VNbMo4 [P-3m1] by PBEsol => unit-cell volume 91.41 Å³, number of formula units Z 1, volume per atom 15.23 Å³
orthorhombic Mg₂ZnO₃ [Cmcm, no. 63] by PBEsol => unit cell volume 227.4 Å³, number of formula units Z 4
rhombohedral Y₃ScO₆ [R3, no. 146] by SevenNet-l3i5+D3(BJ) (machine-learned potential) => unit cell volume (hexagonal axes, 30 atoms) 415.0 Å³
hexagonal V₂RuC [P6₃/mmc, no. 194] by r²SCAN => volume of the unit cell (8 atoms) 90.32 Å³, volume per atom 11.29 Å³
tetragonal NiAlSi₂P₄ [I4̄2m, no. 121] by r²SCAN => cell volume 287.0 Å³, number of atoms in the cell 16
hexagonal Sc₂S [P6₃mc, no. 186] by r²SCAN+D3(BJ)-ATM => cell volume V (6 atoms) 122.4 Å³
monoclinic Na₁₅Pt₈InH₁₆F₆₄ [C2, no. 5] by r²SCAN => unit cell volume (Z = 2) 2425 Å³, volume per atom 11.66 Å³
MgO [F-43m] by LDA => unit-cell volume 92.60 Å³, number of atoms in the cell 8
orthorhombic NiPtSi₄ [P2₁2₁2, no. 18] by TM => cell volume V (Z = 2) 173.4 Å³
rhombohedral LaIrH₆ [R3̄m, no. 166] by PBEsol => unit-cell volume (hexagonal axes) 215.2 Å³, number of atoms in the cell 24, volume per atom 8.968 Å³
half-Heusler ZrCoSb [F4̄3m, no. 216] by RPBE => unit cell volume 231.5 Å³, number of formula units Z 4, volume per atom 19.29 Å³
trigonal Sc₂GaN₃ [P3̄m1, no. 164] by PBEsol => cell volume V 63.34 Å³, number of formula units Z 1
tetragonal Sr₃Sc₂O₅S [P4/mmm, no. 123] by PET-MAD-S 1.6 (machine-learned potential) => unit-cell volume (11 atoms) 177.8 Å³
monoclinic Ta₂W₂Se₆TeS [Cm, no. 8] by rVV10 => unit-cell volume 539.7 Å³, number of formula units Z 2
Sc2ZrN3 [Immm] by PBEsol => unit cell volume 136.0 Å³, number of atoms in the cell 12, volume per atom 11.33 Å³
hexagonal Li₂Pt [P6/mmm, no. 191] by LDA => unit cell volume (Z = 1) 38.54 Å³, volume per atom 12.85 Å³
YbNiInGa [Pnma] by r²SCAN => cell volume V 301.6 Å³, number of formula units Z 4
tetragonal Rb₃CdH₅ [I4/mcm, no. 140] by PBEsol => volume of the conventional unit cell 740.6 Å³, number of formula units Z 4, volume per atom 20.57 Å³
monoclinic Pt₅Ag₇ [Pm, no. 6] by r²SCAN => conventional cell volume 195.1 Å³, number of atoms in the cell 12, volume per atom 16.26 Å³
cubic CsKO [F4̄3m, no. 216] by LDA => unit cell volume (Z = 4) 286.7 Å³, volume per atom 23.89 Å³
orthorhombic BeZn₃TeS₃ [Ima2, no. 46] by PET-MAD-S 1.6 (machine-learned potential) => unit cell volume 649.2 Å³, number of atoms in the cell 32, volume per atom 20.29 Å³
tetragonal Li₂RhPb [P4/nmm, no. 129] by r²SCAN => unit-cell volume 133.1 Å³, number of atoms in the cell 8
La2YAlN [P4/mmm] by PET-OMAD-S (machine-learned potential) => unit cell volume (5 atoms) 122.2 Å³
rhombohedral La₆MoO₁₂ [R3̄, no. 148] by HSE06 => volume of the unit cell (hexagonal axes) 904.6 Å³, number of formula units Z 3, volume per atom 15.87 Å³
hexagonal Mo₂Ga₂C [P6₃/mmc, no. 194] by r²SCAN => unit cell volume (Z = 2) 145.0 Å³
lithium niobite (LiNbO₂) by r²SCAN+rVV10 => unit cell volume 75.44 Å³, number of atoms in the cell 8
monoclinic BiMg₂O₃(OH)₃ [Cm, no. 8] by r²SCAN+rVV10 => volume of the unit cell 241.0 Å³, number of formula units Z 2
LaBi [Fm-3m] by PET-OMAD-S (machine-learned potential) => unit cell volume (8 atoms) 286.4 Å³
tetragonal MoRuCu [I4mm, no. 107] by r²SCAN-L => conventional cell volume 83.34 Å³, number of atoms in the cell 6
rhombohedral Sr₄Te₃ [R3̄m, no. 166] by r²SCAN => unit cell volume (hexagonal axes, 21 atoms) 877.6 Å³, volume per atom 41.79 Å³
CsCrSe2 [R3m] by r²SCAN => unit cell volume (hexagonal axes, 12 atoms) 317.2 Å³
trigonal GaGeTe [P3̄m1, no. 164] by r²SCAN+rVV10 => unit cell volume 165.8 Å³, number of atoms in the cell 6, volume per atom 27.64 Å³